Simulation summary

Calculations on trigonal Ba1 Mn1 O6 Os1 (space group P-31c) with DFT (PBEsol) yield a crystallographic density D_x of 6.246 g/cc, an avg. NN distance r_NN of 1.973 Å, an a-axis lattice constant of 5.137 Å and a length of lattice vector c of 11.13 Å.
With DFT (r2SCAN), we obtain for rhombohedral Hf3 Li2 N6 Sc2 (space group R-3m) a crystallographic density D_x of 8.52 g/cc, an energy relative to competing phases of 8 meV/atom, a cohesion energy of 6.36 eV atom⁻¹ and an electronic density of states at the Fermi level N(E_F) of 0.15 per eV per atom.
Calculations on amorphous Ni42W35B15P8 with DFT (r2SCAN) (remark: a learned potential made the glass) yield a mass density ρ_m of 13.0 g/cc.
Calculations on monoclinic Cd1 S3 Zn2 (space group Cc) with DFT (r2SCAN) yield a crystallographic density D_x of 4.40 g/cc, an energy relative to competing phases of 10 meV/atom and a cohesion energy of 3.06 eV atom⁻¹.
Calculations on tetragonal Ag1 In5 Te8 (space group P-42m) with r2SCAN+rVV10 yield a crystallographic density D_x of 5.76 g/cc, an energy relative to competing phases of -4 meV/atom and a cohesion energy of 2.98 eV atom⁻¹.
Experimentally, VOF (rutile, P42/mnm) has a density of 4.41 g/cm³ (X-ray density, X-ray cell). Calculations on VOF (space group Fdd2) with r2SCAN+U yield a crystallographic density D_x of 4.72 g/cc and an energy relative to competing phases of 19 meV/atom.
With hybrid DFT (HSE06), we obtain for tetragonal Cs1 In1 S2 (space group I-4m2) a crystallographic density D_x of 4.363 g/cc, an avg. NN distance r_NN of 2.769 Å, an a-axis lattice constant of 3.991 Å, a length of lattice vector c of 14.90 Å and a ⟨d⟩ from the S site to its 2 NNs of 2.492 Å.
Calculations on BaAg2Te2 (space group Pnma) with r2SCAN+rVV10 yield a crystallographic density D_x of 6.81 g/cc, an energy relative to competing phases of -23 meV/atom and a cohesion energy of 3.63 eV atom⁻¹.
With DFT (r2SCAN), we obtain for orthorhombic Mo2 O5 Zr1 (space group Cmcm) a crystallographic density D_x of 5.88 g/cc, an energy relative to competing phases of 214 meV/atom and a cohesion energy of 6.27 eV atom⁻¹.
Calculations on AcScHfO5 (space group Pbam) with DFT (r2SCAN) yield a crystallographic density D_x of 7.62 g/cc and a cohesion energy of 7.31 eV atom⁻¹.
With DFT (r2SCAN), we obtain for orthorhombic Al1 Ga2 Sc8 (space group Immm) a crystallographic density D_x of 3.67 g/cc.
With DFT (r2SCAN), we obtain for TiNi2Cu2 (space group Immm) a crystallographic density D_x of 8.14 g/cc.
With DFT (r2SCAN), we obtain for orthorhombic samarium manganite (space group Pnma) a crystallographic density D_x of 7.19 g/cc and an energy relative to competing phases of -52 meV/atom.
With DFT (r2SCAN), we obtain for monoclinic In2 Mg1 O4 Si1 (space group Cm) a crystallographic density D_x of 4.93 g/cc, an energy relative to competing phases of 181 meV/atom and a cohesion energy of 4.94 eV atom⁻¹.
With r2SCAN+rVV10, we obtain for amorphous 85.7ZnO–14.3In2O3 (mol%) (remark: a learned potential made the glass) a dens. of 5.979 g/cc, an elastic modulus of 98.736 GPa, an average cation CN of 4.448, a mean bond length of 2.035 Å and a formation energy E_f of -1.598 eV atom⁻¹.
With DFT (r2SCAN), we obtain for amorphous Mo70Ge30 (remark: a learned potential made the glass; some cells are partly ordered) a mass density ρ_m of 9.38 g/cc.
With a learned potential, we obtain for amorphous As53Te29.6Se17.4 a dens. of 4.909 g/cc, an atomic number density of 32.405 atoms/nm³ and a mean coordination number of 2.583.
Calculations on tetragonal Au1 Ga2 In2 (space group P4/mbm) with DFT (r2SCAN) yield a crystallographic density D_x of 8.82 g/cc.
With DFT (PBEsol), we obtain for Cd2Si2AsN3 (space group C2) a crystallographic density D_x of 5.828 g/cc, an avg. NN distance r_NN of 1.943 Å, an a-axis lattice constant of 9.493 Å, a unit-cell edge length b of 4.978 Å, a length of lattice vector c of 5.396 Å and a β angle of the conventional unit cell of 117.2 deg.
Calculations on amorphous Co71B29 with DFT (r2SCAN) (remark: a learned potential made the glass) yield a mass density ρ_m of 8.13 g/cc.
Calculations on orthorhombic Ca1 Pb3 Te4 (space group Cmmm) with DFT (r2SCAN) yield a crystallographic density D_x of 7.06 g/cc, an energy relative to competing phases of 13 meV/atom and a cohesion energy of 3.30 eV atom⁻¹.
Calculations on trigonal C3 Nb1 Ta5 (space group P31m) with DFT (r2SCAN) yield a crystallographic density D_x of 13.77 g/cc, an energy relative to competing phases of 1 meV/atom, a cohesion energy of 8.35 eV atom⁻¹ and an electronic density of states at the Fermi level N(E_F) of 0.22 per eV per atom.
With r2SCAN+rVV10, we obtain for CuScS2 (space group P3m1) a crystallographic density D_x of 4.00 g/cc, an energy relative to competing phases of -30 meV/atom and a cohesion energy of 5.13 eV atom⁻¹.
Calculations on MnFe6In4SnO18 (space group P312) with r2SCAN+U yield a crystallographic density D_x of 5.94 g/cc and an energy relative to competing phases of 22 meV/atom.